Simulation summary

[DFT-LDA] InBC (P6̄m2, No. 187): cell volume V (Z = 1) = 35.19 Å³
[optB86b-vdW] CaAg₂SiSe₄ (I222, No. 23): unit cell volume (16 atoms) = 384.3 Å³